RhIrP (space group F-43m, No. 216) was studied in r²SCAN, where its cell volume V (Z = 4) equals 168.7 Å³ and its volume per atom equals 14.06 Å³.
Within r²SCAN+rVV10, Ca3SiO (space group I41/a) is found to have a cell volume V (160 atoms) of 3942 Å³.